DFT results

Q: What does DFT (r2SCAN) give for Cr₄Al₂SiC (space group P-6m2) (remark: doubtful)?
A: The cell volume V is 200.3 Å³ and the number of formula units Z is 2.

Q: What does DFT-PBEsol give for scandium copper zirconium oxide (ScCuZr₂O₆) (space group I-42m)?
A: The unit cell volume (Z = 2) is 245.1 Å³.

Task: estimate the r²SCAN+D3(BJ) result for Sr2Ca2SiGeO8 (space group C2).
Answer: unit cell volume 398.5 Å³, number of atoms in the cell 28 and volume per atom 14.23 Å³

Task: estimate the CHGNet 0.3.0 (machine-learned potential) result for hafnium zirconium nitride (Hf₅ZrN₆) (space group P-62m).
Answer: unit-cell volume (12 atoms) 141.1 Å³

Task: estimate the r²SCAN+U result for CoPtO2 (space group R-3m).
Answer: unit cell volume (hexagonal axes, Z = 3) 123.1 Å³

Task: estimate the DFT (r2SCAN) result for Nb₄Co₃Ni₃Ga₂ intermetallic (space group Pm).
Answer: cell volume V (Z = 1) 157.4 Å³

Q: What does HSE06+D3(BJ) give for chromium iridium selenide (CrIrSe) (space group Cmcm)?
A: The cell volume is 197.6 Å³ and the number of formula units Z is 4.

Q: What does HSE06+D3(BJ) give for C5P4 (space group R3c)?
A: The unit-cell volume (hexagonal axes) is 1112 Å³, the number of atoms in the cell is 54 and the volume per atom is 20.59 Å³.

Q: What does DFT-PBEsol give for In4GeSb2Se (space group Fmm2)?
A: The unit cell volume (32 atoms) is 1023 Å³ and the volume per atom is 31.98 Å³.

Q: What does DFT (r2SCAN) give for chalcopyrite ZnSnAs2 (space group I-42d)?
A: The unit cell volume is 404.8 Å³ and the number of atoms in the cell is 16.

Task: estimate the DFT-PBEsol result for SnGeO4 (space group I41md).
Answer: unit cell volume 259.7 Å³, number of formula units Z 4 and volume per atom 10.82 Å³

Task: estimate the DFT (r2SCAN) result for Co4Ni3 (space group P63/m).
Answer: volume of the unit cell (14 atoms) 148.4 Å³

Q: What does DFT (LDA) give for Au₂Bi₂O₂SSe (space group P4mm)?
A: The unit cell volume is 139.9 Å³ and the number of formula units Z is 1.

Task: estimate the MACE-MPA-0 (machine-learned potential) result for CuNiBi₂In₈ intermetallic (space group I4/mmm).
Answer: volume of the conventional unit cell (24 atoms) 649.0 Å³

Task: estimate the hybrid DFT (HSE06) result for FeGaAl intermetallic (space group I4mm).
Answer: unit-cell volume (6 atoms) 74.78 Å³ and volume per atom 12.46 Å³

Q: What does PET-MAD-S 1.6 (machine-learned potential) give for La5LuSb6 (space group C2/m)?
A: The unit cell volume (Z = 2) is 809.6 Å³.

Q: What does DFT-PBEsol give for MgNbPt₂ intermetallic (space group Cmmm)?
A: The unit-cell volume (Z = 2) is 125.0 Å³.

Q: What does DFT-PBE give for rutile RhO₂?
A: The unit cell volume is 64.11 Å³, the number of formula units Z is 2 and the volume per atom is 10.69 Å³.

Q: What does DFT (r2SCAN) give for strontium aluminum germanide (SrAlGe) (space group P-6m2)?
A: The cell volume V is 76.23 Å³ and the number of formula units Z is 1.

Task: estimate the DFT-PBEsol result for Ru₂NiAl₃ intermetallic (space group P4/mmm).
Answer: cell volume (Z = 1) 76.53 Å³ and volume per atom 12.76 Å³

Q: What does r²SCAN+rVV10 give for MoIn16Al15Sb31Te (space group Cm)?
A: The volume of the unit cell (Z = 2) is 4079 Å³.

Q: What does r²SCAN+rVV10 give for CuAlGeSe₄ (space group I-4)?
A: The cell volume V is 321.2 Å³ and the number of formula units Z is 2.

Task: estimate the rigid-ion Morse (force field) result for CaSc2O4 (space group Pnma).
Answer: volume of the unit cell (28 atoms) 331.5 Å³

Task: estimate the r²SCAN+rVV10 result for ScVAsSe₂ (space group P2₁/m).
Answer: conventional cell volume (80 atoms) 1668 Å³

Task: estimate the DFT-PBEsol result for scandium zinc indium oxide (ScZnInO₄) (space group R3m).
Answer: unit cell volume (hexagonal axes, 21 atoms) 264.6 Å³

Q: What does HISS give for ZrIr2 (space group Cmmm)?
A: The volume of the conventional unit cell (Z = 4) is 190.6 Å³.

Q: What does mBEEF give for Sc₄Po₃Te (space group Pm-3m)?
A: The unit cell volume (Z = 1) is 217.4 Å³.

Task: estimate the DFT-PBEsol result for CuNiSn4 (space group R-3m).
Answer: volume of the conventional unit cell (hexagonal axes, 18 atoms) 373.3 Å³

Task: estimate the DFT (r2SCAN) result for calcium nickel silicide (Ca₂NiSi₃) (space group C222₁).
Answer: cell volume 464.4 Å³ and number of atoms in the cell 24

Q: What does DFT (r2SCAN) give for Fe2Co5Be (space group Pbam)?
A: The unit-cell volume (16 atoms) is 171.8 Å³.

Q: What does DFT (r2SCAN) give for SrPd2As2 (space group I4/mmm)?
A: The conventional cell volume (Z = 2) is 198.5 Å³.

Task: estimate the DFT-PBEsol result for Sr₃LaAg₂Zn₂ intermetallic (space group Cm).
Answer: unit cell volume 464.4 Å³ and number of atoms in the cell 16